With DFT (r2SCAN), we obtain for Zn₂HgO₃ in Fdd2, orthorhombic a unit cell volume (96 atoms) of 1289 Å³ and a volume per atom of 13.43 Å³. With BEEF-vdW, we obtain for Ga4N3Sb in P3m1 a conventional cell volume of 130.8 Å³ and a number of formula units Z of 1. Calculations on CaPb2S3 in P-3m1 with DFT (r2SCAN) yield a volume of the unit cell (6 atoms) of 153.6 Å³ and a volume per atom of 25.60 Å³. Calculations on ZrHf₃N₄O₂ in Amm2, orthorhombic with MACE-MPA-0 (machine-learned potential) yield a unit cell volume of 353.4 Å³ and a number of formula units Z of 2. Calculations on TlNi₂F₆ in P4₂/mnm, tetragonal with PBE+U yield a unit-cell volume of 249.1 Å³ and a number of formula units Z of 2. Calculations on SnAu in P4/mmm, tetragonal with DFT (PBEsol) yield a volume of the conventional unit cell (2 atoms) of 42.31 Å³ and a volume per atom of 21.16 Å³. With DFT (PBEsol), we obtain for Cu₃KRb₂Sb₂ in R3̄m, rhombohedral a unit cell volume (hexagonal axes, 24 atoms) of 704.8 Å³ and a volume per atom of 29.37 Å³. With DFT (r2SCAN), we obtain for CuPdHfSi₂ in I4̄m2, tetragonal a cell volume V of 147.9 Å³ and a number of formula units Z of 2. Calculations on AlNaCs₂F₆ in Fm3̄m, cubic with DFT-LDA yield a conventional cell volume (40 atoms) of 591.4 Å³ and a volume per atom of 14.79 Å³. Calculations on Sc₃LiNa₂N₃Cl₃ in Cm, monoclinic with DFT (PBEsol) yield a unit cell volume (24 atoms) of 368.2 Å³. With DFT (PBEsol), we obtain for Sc₃K₃Te₅Se in Cm, monoclinic a cell volume of 727.2 Å³ and a number of atoms in the cell of 24. With HSE03, we obtain for Ni₂SrSi₂ in I4/mmm, tetragonal a unit-cell volume of 167.0 Å³ and a number of atoms in the cell of 10. With HISS+SOC, we obtain for HgCd₄S₃Te₂ in R3m, rhombohedral a cell volume (hexagonal axes, 30 atoms) of 859.8 Å³. With rVV10, we obtain for GaNaP₂Se₃S₃ in P1, triclinic a unit cell volume (Z = 1) of 235.1 Å³. Calculations on LiGaSe₂ (lithium selenogallate) in P4̄m2, tetragonal with BEEF-vdW yield a cell volume V (4 atoms) of 95.53 Å³. With optB86b-vdW, we obtain for MoSi2-type PdZr₂ in I4/mmm, tetragonal a cell volume of 118.5 Å³, a number of atoms in the cell of 6 and a volume per atom of 19.74 Å³.